Simulation summary

Calculations on CmPS3 [#2] with HSE06+D3 yield a cell volume of 463.6 Å³, a number of atoms in the cell of 20 and a volume per atom of 23.18 Å³. With r²SCAN+rVV10, we obtain for Zr3S2 [I4/mmm] a cell volume of 192.3 Å³ and a number of atoms in the cell of 10. With TM, we obtain for Pd2CuAl [#123] a cell volume of 53.76 Å³ and a number of formula units Z of 1. Calculations on LuFe2Al10 [#63] with DFT-PBE yield a cell volume of 803.9 Å³, a number of atoms in the cell of 52 and a volume per atom of 15.46 Å³. Calculations on Nb2Mo2S7Se [#156] with rev-vdW-DF2 yield a cell volume (12 atoms) of 226.3 Å³ and a volume per atom of 18.86 Å³. With MACE-MPA-0 (machine-learned potential), we obtain for AgCdSb [#216] a cell volume of 297.6 Å³ and a number of formula units Z of 4. With PET-OMAD-S (machine-learned potential), we obtain for Zr3NiN [#63] a cell volume (Z = 4) of 314.8 Å³ and a volume per atom of 15.74 Å³. Calculations on PbSnS2 [#166] with DFT-r2SCAN yield a cell volume (hexagonal axes, 12 atoms) of 307.5 Å³. With DFT-r2SCAN, we obtain for Mo3Sb2O12 [Pbcn] a cell volume (Z = 4) of 1310 Å³ and a volume per atom of 19.27 Å³. Calculations on Y6CSe2 [#14] with r²SCAN+rVV10 yield a cell volume (18 atoms) of 447.1 Å³ and a volume per atom of 24.84 Å³. Calculations on ScIrSbTe5 [#129] with r²SCAN+rVV10 yield a cell volume (16 atoms) of 441.8 Å³. With DFT-r2SCAN, we obtain for Ni2ScSbO6 [R3] a cell volume (hexagonal axes) of 324.0 Å³ and a number of formula units Z of 3. With DFT-r2SCAN, we obtain for Pt2InSe3 [#164] a cell volume of 260.3 Å³ and a number of formula units Z of 2. Calculations on Mo3As5 [Pm] with r²SCAN+rVV10 yield a cell volume of 696.0 Å³ and a number of atoms in the cell of 40. With PET-OMat-S (machine-learned potential), we obtain for NbIr [#123] a cell volume of 32.38 Å³ and a number of formula units Z of 1. With DFT-r2SCAN, we obtain for LiYPd2Ge2 [#164] a cell volume of 103.9 Å³, a number of formula units Z of 1 and a volume per atom of 17.32 Å³. With rVV10, we obtain for TaWMo2S8 [#156] a cell volume (Z = 1) of 227.0 Å³. Calculations on ZrWRe2N6 [#5] with DFT-r2SCAN yield a cell volume of 230.0 Å³ and a number of formula units Z of 2. With PET-OMat-S+D3(BJ) (machine-learned potential), we obtain for Tl8C4Te2SeS [#160] a cell volume (hexagonal axes) of 1208 Å³ and a number of atoms in the cell of 48. With optB88-vdW, we obtain for Ba2NiAgN [#123] a cell volume (5 atoms) of 120.0 Å³. Calculations on Cs2SrCaAs2 [P-4m2] with r²SCAN+rVV10 yield a cell volume (6 atoms) of 230.4 Å³. With DFT-HSE06, we obtain for BaZn2AgGa [I4mm] a cell volume (Z = 2) of 233.0 Å³. With DFT-PBEsol, we obtain for SnSiO4 [#5] a cell volume of 435.0 Å³ and a number of formula units Z of 4. Calculations on Sr2PdAg [P4/mmm] with DFT-PBEsol yield a cell volume (Z = 1) of 104.9 Å³. With r²SCAN+rVV10, we obtain for Sn2O4Se [P-3m1] a cell volume of 113.7 Å³, a number of formula units Z of 1 and a volume per atom of 16.24 Å³. With DFT-r2SCAN, we obtain for MnFeO3 [#9] a cell volume of 200.0 Å³ and a number of atoms in the cell of 20. With CHGNet 0.3.0 (machine-learned potential), we obtain for Ti3WO8 [#3] a cell volume (12 atoms) of 131.7 Å³ and a volume per atom of 10.97 Å³. Calculations on BaCaI4 [#65] with DFT-PBEsol yield a cell volume of 569.2 Å³ and a number of formula units Z of 2. Calculations on Zr2Al3 [#43] with rVV10 yield a cell volume (40 atoms) of 750.4 Å³. Calculations on KNaS [#194] with DFT-PBEsol yield a cell volume (6 atoms) of 149.0 Å³. With r²SCAN+rVV10, we obtain for CuAsTe [#62] a cell volume (12 atoms) of 292.1 Å³. Calculations on RbScBrCl2 [#63] with r²SCAN+rVV10 yield a cell volume (Z = 4) of 554.4 Å³.